Simulation summary

Within r²SCAN+rVV10, a (001)-oriented surface of ordered Mg$_{0.5}$Cd$_{0.5}$Te in Amm2 (a half layer of Mg termination above 2 Te and, on the other side, a half layer of Mg termination above Te) is found to have an average surface formation energy of 0.41 J/m^2 and a mean direction-averaged surface stress (tensile positive) of 0.0 N/m.